{"formula": "IrRuLaO6", "sg": "P312", "xc": "r2SCAN", "unit-cell volume (9 atoms) [Å³]": 122.0, "volume per atom [Å³]": 13.56}